Simulation summary

AgPd3Ti2 (No. 123)
functional: DFT-PBEsol
cell volume V (Z = 1): 91.26 Å³
volume per atom: 15.21 Å³

AlHg7 (No. 225)
functional: r2SCAN+SOC
cell volume (32 atoms): 742.8 Å³

TiSi (No. 225)
functional: MACE-MPA-0 (machine-learned potential)
volume of the unit cell: 128.8 Å³
number of atoms in the cell: 8
volume per atom: 16.11 Å³

Nb3RuS6 (No. 182)
functional: DFT-r2SCAN
unit-cell volume (Z = 2): 346.0 Å³

Ge2SiP4 (No. 82)
functional: r2SCAN+rVV10
unit-cell volume (Z = 2): 277.3 Å³

Au2Lu (No. 139)
functional: DFT-PBEsol
volume of the unit cell: 115.7 Å³
number of atoms in the cell: 6

AuNi7 (No. 225)
functional: optB88-vdW
volume of the conventional unit cell (32 atoms): 377.5 Å³

BiHgK2F6 (No. 225)
functional: DFT-PBEsol
conventional cell volume: 841.4 Å³
number of atoms in the cell: 40

Ga6InSb7 (No. 160)
functional: DFT-r2SCAN
conventional cell volume (hexagonal axes, 42 atoms): 1251 Å³

Eu2PdPtGe6 (Amm2)
functional: DFT-HSE06
cell volume: 405.5 Å³
number of formula units Z: 2
volume per atom: 20.27 Å³

SrN2O6 (No. 205)
functional: BLYP
cell volume: 517.7 Å³
number of formula units Z: 4

Rh6NaSb4 (No. 187)
functional: r2SCAN+rVV10
unit cell volume: 195.0 Å³
number of formula units Z: 1

ordered LiTaSe0.5S1.5 (No. 156)
functional: DFT-PBEsol
unit-cell volume: 126.5 Å³
number of atoms in the cell: 8

Ir6La4O19 (No. 197)
functional: DFT-PBEsol
unit cell volume: 728.5 Å³
number of formula units Z: 2

Sb4O4BrF3 (No. 2)
functional: r2SCAN+rVV10
cell volume V: 428.9 Å³
number of formula units Z: 2

OsCsF6 (No. 166)
functional: AM05
unit-cell volume (hexagonal axes, 24 atoms): 479.9 Å³
volume per atom: 20.00 Å³

La2YLuO6 (P3m1)
functional: DFT-PBE
cell volume: 151.5 Å³
number of formula units Z: 1

Ga3InSb4 (No. 115)
functional: PET-OMat-S+D3(BJ) (machine-learned potential)
cell volume V: 242.4 Å³
number of formula units Z: 1

Co4Mn3Ge2 (No. 164)
functional: HISS
remark: doubtful
volume of the conventional unit cell: 122.0 Å³
number of atoms in the cell: 9

Cu2NiLa (No. 166)
functional: DFT-r2SCAN
unit cell volume (hexagonal axes, Z = 3): 217.1 Å³

Sn6GeSi5 (No. 156)
functional: PET-OMat-S (machine-learned potential)
unit cell volume (12 atoms): 338.9 Å³
volume per atom: 28.24 Å³

KTaP4O13 (No. 19)
functional: DFT-r2SCAN
unit-cell volume: 1075 Å³
number of atoms in the cell: 76

BiPOS2 (No. 129)
functional: DFT (LDA)
unit cell volume: 175.0 Å³
number of atoms in the cell: 10

CuCd2MgO4 (No. 160)
functional: DFT-PBEsol
unit-cell volume (hexagonal axes): 329.8 Å³
number of atoms in the cell: 24
volume per atom: 13.74 Å³

Ga4Au2Mg3 (No. 139)
functional: DFT-PBE
unit cell volume: 338.6 Å³
number of formula units Z: 2

C6H14O5 (No. 4)
functional: r2SCAN+rVV10
unit-cell volume (50 atoms): 375.5 Å³

NaMgAlF6 (C2/m)
functional: DFT-r2SCAN
volume of the unit cell (Z = 4): 418.3 Å³

In5P3As2 (No. 44)
functional: DFT (LDA)
unit cell volume: 511.7 Å³
number of formula units Z: 2
volume per atom: 25.59 Å³

AlHf3C (No. 63)
functional: r2SCAN+rVV10
unit cell volume (20 atoms): 343.2 Å³
volume per atom: 17.16 Å³

Pd8S (No. 166)
functional: DFT-r2SCAN
unit cell volume (hexagonal axes, 54 atoms): 855.9 Å³
volume per atom: 15.85 Å³

BaRu2Ge2 (I4/mmm)
functional: DFT-r2SCAN
unit cell volume (10 atoms): 213.4 Å³
volume per atom: 21.34 Å³

rocksalt CaSe
functional: DFT-PBEsol
cell volume V (Z = 4): 202.0 Å³